r2SCAN predicts that V₄MoMn₅ intermetallic in P4/mmm, #123 has a formation energy relative to the convex hull of 52 meV per atom, a cohesive energy Ec of 4.18 eV/atom, an electronic DOS g(EF) of 0.71 per eV per atom, a γ_bare of 16.7 mJ/(mol K²) and a calculated density of 7.14 g/cc.
r2SCAN gives Y₃IrGa₅ intermetallic in P6̄2m, #189 a formation energy relative to the convex hull of 0.0 meV per atom, a cohesive energy Ec of 4.58 eV/atom, an electronic DOS g(EF) of 0.29 per eV per atom, a γ_bare of 6.12 mJ/(mol K²), a calculated density of 7.57 g/cc and a ΔHf (incl. SOC) of -0.835 eV/atom.
r2SCAN+rVV10 gives lanthanum tin bismuth nitride (La₄SnBiN) in Cmcm, #63 a formation energy relative to the convex hull of 63 meV per atom, a cohesive energy Ec of 5.12 eV/atom, an electronic DOS g(EF) of 0.49 per eV per atom, a γ_bare of 8.12 mJ/(mol K²), a calculated density of 7.05 g/cc and a ΔHf (incl. SOC) of -1.151 eV/atom.
r2SCAN gives scandium zirconium oxide (Sc₂ZrO) in Cmmm, #65 a formation energy relative to the convex hull of 89 meV per atom, a cohesive energy Ec of 5.67 eV/atom, an electronic DOS g(EF) of 0.78 per eV per atom, a γ_bare of 7.36 mJ/(mol K²) and a calculated density of 4.58 g/cc.
r2SCAN predicts that CuAg₁₄In intermetallic in Amm2, #38 has a formation energy relative to the convex hull of 25 meV per atom, a cohesive energy Ec of 2.89 eV/atom, an electronic DOS g(EF) of 0.26 per eV per atom, a γ_bare of 9.6 mJ/(mol K²) and a calculated density of 10.19 g/cc.
r2SCAN+rVV10 predicts that mercury rhenium fluoride (Hg₂ReF₆) in Cmmm, #65 has a formation energy relative to the convex hull of 8 meV per atom, a cohesive energy Ec of 3.55 eV/atom, an electronic DOS g(EF) of 0.15 per eV per atom, a γ_bare of 3.06 mJ/(mol K²), a calculated density of 8.05 g/cc and a ΔHf (incl. SOC) of -1.892 eV/atom.
r2SCAN+rVV10 gives 1T-TiTe₂ a formation energy relative to the convex hull of 0.0 meV per atom, a cohesive energy Ec of 4.14 eV/atom, an electronic DOS g(EF) of 0.42 per eV per atom, a γ_bare of 2.94 mJ/(mol K²), a calculated density of 6.14 g/cc and a ΔHf (incl. SOC) of -0.828 eV/atom. In the lab, it shows a cohesive energy of 3.84 eV per atom (heats of formation), a density of 6.26 g/cm³ (CdI2 type, X-ray diffraction) and a formation enthalpy of -50.9 kcal/mol.
r2SCAN gives FrInSn in P4/nmm a formation energy relative to the convex hull of 0.0 meV per atom, an electronic DOS g(EF) of 0.27 per eV per atom, a γ_bare of 1.95 mJ/(mol K²), a calculated density of 6.34 g/cc and a ΔHf (incl. SOC) of -0.291 eV/atom.
r2SCAN gives Cu₄TeS₃ in Pmn2₁, #31 a formation energy relative to the convex hull of 36 meV per atom, a cohesive energy Ec of 3.54 eV/atom, an electronic DOS g(EF) of 0.69 per eV per atom, a γ_bare of 12.96 mJ/(mol K²), a calculated density of 5.26 g/cc and a ΔHf (incl. SOC) of -0.210 eV/atom.
r2SCAN predicts that Nb₆Mo₅Co intermetallic in Immm, #71 has a formation energy relative to the convex hull of 28 meV per atom, a cohesive energy Ec of 6.06 eV/atom, an electronic DOS g(EF) of 0.61 per eV per atom, a γ_bare of 17.3 mJ/(mol K²) and a calculated density of 9.27 g/cc.
r2SCAN predicts that Y₂PdAuGa₄ intermetallic in Amm2, #38 has a formation energy relative to the convex hull of 7 meV per atom, a cohesive energy Ec of 4.19 eV/atom, an electronic DOS g(EF) of 0.24 per eV per atom, a γ_bare of 4.64 mJ/(mol K²), a calculated density of 8.47 g/cc and a ΔHf (incl. SOC) of -0.812 eV/atom.
r2SCAN gives Hf₂Zr₃ intermetallic in C2/c, #15 a formation energy relative to the convex hull of 39 meV per atom, a cohesive energy Ec of 5.95 eV/atom, an electronic DOS g(EF) of 0.71 per eV per atom, a γ_bare of 8.30 mJ/(mol K²), a calculated density of 9.09 g/cc and a ΔHf (incl. SOC) of 0.010 eV/atom.
r2SCAN predicts that Y₃Pt₂Ga₇ intermetallic in Cmmm, #65 has a formation energy relative to the convex hull of 32 meV per atom, a cohesive energy Ec of 4.48 eV/atom, an electronic DOS g(EF) of 0.36 per eV per atom, a γ_bare of 10.2 mJ/(mol K²), a calculated density of 8.18 g/cc and a ΔHf (incl. SOC) of -0.845 eV/atom.
r2SCAN predicts that Pd14CuSn in Amm2 has a formation energy relative to the convex hull of 32 meV per atom, a cohesive energy Ec of 4.15 eV/atom, an electronic DOS g(EF) of 1.15 per eV per atom, a γ_bare of 43.2 mJ/(mol K²), a calculated density of 11.54 g/cc and a ΔHf (incl. SOC) of -0.120 eV/atom.
r2SCAN predicts that HfTiAu₆ intermetallic in C2/m, #12 has a formation energy relative to the convex hull of 78 meV per atom, a cohesive energy Ec of 4.32 eV/atom, an electronic DOS g(EF) of 0.44 per eV per atom, a γ_bare of 8.32 mJ/(mol K²), a calculated density of 16.66 g/cc and a ΔHf (incl. SOC) of -0.404 eV/atom.
r2SCAN gives TiNb₂Mo intermetallic in Immm, #71 a formation energy relative to the convex hull of 16 meV per atom, a cohesive energy Ec of 5.85 eV/atom, an electronic DOS g(EF) of 1.09 per eV per atom, a γ_bare of 10.24 mJ/(mol K²) and a calculated density of 8.02 g/cc.
r2SCAN predicts that Hf2PtSi2 in P4/mbm has a formation energy relative to the convex hull of 48 meV per atom, a cohesive energy Ec of 6.54 eV/atom, an electronic DOS g(EF) of 0.42 per eV per atom, a γ_bare of 4.90 mJ/(mol K²), a calculated density of 12.37 g/cc and a ΔHf (incl. SOC) of -0.987 eV/atom.
r2SCAN predicts that cobalt manganese chromium selenide (CoMnCr₂Se₆) in R3, #146 has a formation energy relative to the convex hull of 93 meV per atom, a cohesive energy Ec of 3.65 eV/atom, an electronic DOS g(EF) of 0.32 per eV per atom, a γ_bare of 7.5 mJ/(mol K²) and a calculated density of 5.92 g/cc.
r2SCAN gives ScNb₂Pd₉ intermetallic in I4/mmm, #139 a formation energy relative to the convex hull of 32 meV per atom, a cohesive energy Ec of 5.05 eV/atom, an electronic DOS g(EF) of 0.33 per eV per atom, a γ_bare of 9.2 mJ/(mol K²) and a calculated density of 10.62 g/cc.
r2SCAN predicts that Yb5Rh4Ge10 in P4/mbm has a formation energy relative to the convex hull of 6 meV per atom, a cohesive energy Ec of 4.47 eV/atom, an electronic DOS g(EF) of 1.13 per eV per atom, a γ_bare of 50.7 mJ/(mol K²), a calculated density of 9.24 g/cc and a ΔHf (incl. SOC) of -0.764 eV/atom.
r2SCAN predicts that molybdenum chromium germanide (Mo₃Cr₃Ge₂) in Pmm2, #25 has a formation energy relative to the convex hull of 75 meV per atom, a cohesive energy Ec of 4.41 eV/atom, an electronic DOS g(EF) of 0.58 per eV per atom, a γ_bare of 10.96 mJ/(mol K²) and a calculated density of 8.69 g/cc.
r2SCAN predicts that Sc₂MgCo₂ intermetallic in Immm, #71 has a formation energy relative to the convex hull of 137 meV per atom, a cohesive energy Ec of 3.94 eV/atom, an electronic DOS g(EF) of 0.48 per eV per atom, a γ_bare of 5.70 mJ/(mol K²) and a calculated density of 4.54 g/cc.
r2SCAN predicts that SrRh2Ga in R-3m has a formation energy relative to the convex hull of 4 meV per atom, a cohesive energy Ec of 4.47 eV/atom, an electronic DOS g(EF) of 0.50 per eV per atom, a γ_bare of 4.76 mJ/(mol K²) and a calculated density of 8.21 g/cc.
r2SCAN gives Mg₃RuPd₂Ga₃ intermetallic in P6̄2m, #189 a formation energy relative to the convex hull of 60 meV per atom, a cohesive energy Ec of 3.62 eV/atom, an electronic DOS g(EF) of 0.32 per eV per atom, a γ_bare of 6.75 mJ/(mol K²) and a calculated density of 6.84 g/cc.
r2SCAN gives Y₂AuAl₃ intermetallic in Cm, #8 a formation energy relative to the convex hull of 32 meV per atom, a cohesive energy Ec of 4.44 eV/atom, an electronic DOS g(EF) of 0.47 per eV per atom, a γ_bare of 6.60 mJ/(mol K²), a calculated density of 6.00 g/cc and a ΔHf (incl. SOC) of -0.716 eV/atom.
r2SCAN gives Cu₂Au₃Zn₄ intermetallic in C2/m, #12 a formation energy relative to the convex hull of 19 meV per atom, a cohesive energy Ec of 2.83 eV/atom, an electronic DOS g(EF) of 0.28 per eV per atom, a γ_bare of 5.85 mJ/(mol K²), a calculated density of 12.44 g/cc and a ΔHf (incl. SOC) of -0.178 eV/atom.
r2SCAN predicts that tin niobium sulfide (SnNb₃S₆) in P6₃/mcm, #193 has a formation energy relative to the convex hull of 0.0 meV per atom, a cohesive energy Ec of 5.21 eV/atom, an electronic DOS g(EF) of 0.29 per eV per atom, a γ_bare of 6.8 mJ/(mol K²), a calculated density of 4.60 g/cc and a ΔHf (incl. SOC) of -1.179 eV/atom. Experiment gives SnNb3S6 (hexagonal, Sn-intercalated NbS2) a density of 4.707 g/cm³ (calculated from X-ray cell).
r2SCAN gives BaSrZrNbO₆ in F4̄3m, #216 a formation energy relative to the convex hull of 42 meV per atom, a cohesive energy Ec of 6.61 eV/atom, an electronic DOS g(EF) of 0.22 per eV per atom, a γ_bare of 5.2 mJ/(mol K²) and a calculated density of 5.99 g/cc.
r2SCAN predicts that Hf₂VPd intermetallic in P4/mmm, #123 has a formation energy relative to the convex hull of 12 meV per atom, a cohesive energy Ec of 5.75 eV/atom, an electronic DOS g(EF) of 0.83 per eV per atom, a γ_bare of 7.80 mJ/(mol K²), a calculated density of 11.86 g/cc and a ΔHf (incl. SOC) of -0.379 eV/atom.
r2SCAN gives cobalt aluminum silicide (Co₃Al₃Si₄) in Im3̄m, #229 a formation energy relative to the convex hull of 41 meV per atom, a cohesive energy Ec of 4.71 eV/atom, an electronic DOS g(EF) of 0.27 per eV per atom, a γ_bare of 6.3 mJ/(mol K²) and a calculated density of 4.73 g/cc.
r2SCAN predicts that Ni₃Pt₇ intermetallic in P1̄, #2 has a formation energy relative to the convex hull of 39 meV per atom, a cohesive energy Ec of 5.45 eV/atom, an electronic DOS g(EF) of 0.97 per eV per atom, a γ_bare of 22.9 mJ/(mol K²), a calculated density of 18.08 g/cc and a ΔHf (incl. SOC) of -0.067 eV/atom. When Pt0.7Ni0.3 (alloy, Fm-3m) is measured, the formation enthalpy is -7.238 kJ/mol (298 K, solid solution, from solid Pt and Ni).
r2SCAN predicts that WMo in P4/nmm has a formation energy relative to the convex hull of 7 meV per atom, a cohesive energy Ec of 6.80 eV/atom, an electronic DOS g(EF) of 0.49 per eV per atom, a γ_bare of 2.32 mJ/(mol K²), a calculated density of 14.72 g/cc and a ΔHf (incl. SOC) of 0.007 eV/atom.